Computed values

MnGeF6 (Fm-3m) by HSE06 with independent particles, at long wavelengths → long-wavelength birefringence in the independent-particle approximation with HSE06 bands 0.001, zero-frequency refractive index n(0) from HSE06 bands in the IPA 1.39
ordered YTe0.5S0.5 (R-3m) by MS0 → formation energy from the elements -1.8 eV per atom
TiP-type HfAs (P63/mmc) by r2SCAN+rVV10 → formation energy from the elements -1.2 eV per atom
Pb2PdLi2 (Fddd) by r²SCAN → wavelength of the reflectance dip 520 nm, reflectivity at the bottom of the spectral dip 42 %
Tl2SiSeS2 (P-1) by r2SCAN+rVV10 → K/G 2.27, longitudinal sound velocity 2.40 km s⁻¹, S-wave velocity VS 1.26 km s⁻¹, Debye sound velocity vD 1.41 km s⁻¹, ΘD 141 K, minimal lattice thermal conductivity (k_min) 0.31 W/m·K
spinel Mn3MgLi2O8 by r2SCAN+U → incompressibility 132 GPa
MgBe2S3 (Cc) by r²SCAN → electron effective mass m* 0.41 mₑ
RuIn3Na3O8 (R-3m) by HSE06 → calculated direct gap Eg^dir 2.13 eV
CuSbAsTe (R-3m) by r2SCAN+rVV10 → ρ_calc 6.22 g/cm3
L21 GaHfNi2 by r²SCAN → volume-normalized absorption cross section of a small nanosphere in water (400–700 nm) 14 μm²/μm³, volume-normalized absorption cross section of a small nanosphere in water (700–1350 nm) 7.9 μm²/μm³
AuAgNi8La4Sb6 (I-42m) by GGA-PBEsol → DOS within ~0.4 eV of EF 0.574 states/eV per atom
CuTe2 (Imm2), (132)-oriented surface by GGA-PBEsol → E_surf 0.2 J m-2
PBr5 (Pbcm) by r2SCAN+rVV10 → main component Vzz of the EFG tensor at P -0.34 ×10²¹ V/m², EFG asymmetry parameter η at the P site 0.75
Ba2MnV2O8(OH) (P21/m) by r2SCAN+U shifted to the HSE06 gap → calculated E_onset − Eg 0.60 eV, direct absorption edge (α = 10 μm⁻¹) 4.80 eV, absorption coefficient at 589 nm from direct transitions 0.00 per μm, limiting efficiency of a 0.5-micrometre-thick solar cell based on the direct absorption spectrum 1.7 %
GaMnBi2O6 (P1) by r2SCAN+U and HSE06 → high-frequency dielectric constant 5.64, ε_ionic 35.5, refraction index 2.38, Δn 0.183, below-gap reflectance 0.166, electronic polarizability 18.0 Å³ per formula unit
Cd4TeSe2S (I-42m) by r2SCAN with spin–orbit coupling (remark: The undoped crystal's own electrons and holes change the coefficient by 10 μV/K or more up to 10¹⁸ per cm³ at 900 K, and the second set's often at heavier doping and lower temperature too. Those values hang on the gap, and on giving electrons and holes the same relaxation time. r2SCAN usually makes a gap too narrow. HSE06 gives these bands a gap of 1.43 eV) → intrinsic Seebeck coefficient along the a axis at 600 K -664 μV/K, intrinsic Seebeck coefficient along the a axis at 900 K -443 μV/K, intrinsic Seebeck coefficient along the c axis at 600 K -639 μV/K, intrinsic Seebeck coefficient along the c axis at 900 K -427 μV/K
SnCu6 (R-3m) by GFN1-xTB (tight binding) → V/N 14 Å3/atom
Mn3O4F2 (C2/m) by r2SCAN+U → G 79.0 GPa, elastic modulus 208 GPa, Poisson's coefficient ν 0.32, ρ_calc 4.80 g/cm3, inverse volume compressibility 186 GPa, universal anisotropy index (5G_V/GR + KV/KR − 6) 2.4
Bi6SiTe10 (R-3m) by r2SCAN+rVV10 → V/N 34 Å3/atom
ZnNiC4N4 (P4_2/mcm), CB electrons by r2SCAN with spin–orbit coupling → thermopower at 900 K for a doping level of 1e+18 cm⁻³ -775 μV/K, thermopower at 900 K for a doping level of 1e+19 cm⁻³ -577 μV/K, thermopower at 900 K for a doping level of 1e+20 cm⁻³ -378 μV/K, thermopower at 900 K for a doping level of 1e+21 cm⁻³ -180 μV/K
CoCu2Ba2O2Se2 (I4/mmm) by HSE06 → calculated band gap Eg 0.0 eV
Ag2RhZr (I4/mmm) by r²SCAN → electronic density of states at the Fermi level N(EF) 0.26 per eV per atom
MoLa2O6 (P2_1/c) by r²SCAN → square root of the a-axis mean-square displacement of La at 298 K 0.105 Å, r.m.s. amplitude of vibration of lanthanum parallel to the b axis at 298 K 0.082 Å, La c-axis RMS displacement at 298 K 0.096 Å, square root of the a-axis mean-square displacement of Mo at 298 K 0.083 Å, r.m.s. amplitude of vibration of molybdenum parallel to the b axis at 298 K 0.081 Å, Mo c-axis RMS displacement at 298 K 0.093 Å
In5Ir2Ti4 (P2/m), Ir-193 Mossbauer data by r²SCAN → isomeric shift of iridium referred to Ir metal 1.37 mm/s
Ag3Bi3TiS8 (R-3m), holes by HSE06 with spin–orbit coupling → thermopower at 600 K for a doping level of 1e+18 cm⁻³ 551 μV/K, thermopower at 600 K for a doping level of 1e+19 cm⁻³ 356 μV/K, thermopower at 600 K for a doping level of 1e+20 cm⁻³ 177 μV/K, thermopower at 600 K for a doping level of 1e+21 cm⁻³ 66 μV/K
IrTiSrO6 (P312) by r²SCAN → Weiss temperature -183 K
ZnAgRbTe2 (Cmme) by r2SCAN+rVV10 → electron effective mass along [100] 0.35 mₑ, electron effective mass me* along the b direction 0.42 mₑ, electron effective mass me* along the c direction 0.96 mₑ
Ga3Ti5Sc (P6_3/mcm) by r²SCAN → total magnetic moment per atom 0.0 μB/atom
PbSe2 (P-3m1) by HSE06+D3 → calculated band gap Eg 0.0 eV
GaGeS (R-3m) by r2SCAN+rVV10 → √⟨u²⟩ per Cartesian component for Ga at 0 K 0.045 Å, √⟨u²⟩ per Cartesian component for Ge at 0 K 0.043 Å, √⟨u²⟩ per Cartesian component for S at 0 K 0.053 Å
AsI3 (R-3), 300 K by r2SCAN+rVV10 → cubic anharmonic force as a percentage of the harmonic force at classical thermal displacements 21, 100 × τ_4ph⁻¹/τ_total⁻¹ for heat-carrying modes 16, Wigner coherence term as a percentage of total κL 15
Co2TbSi2 (I4/mmm) by r²SCAN → 450 nm reflectance 42 %, 550 nm reflectance 42 %, 633 nm reflectance 48 %, 650 nm reflectance 49 %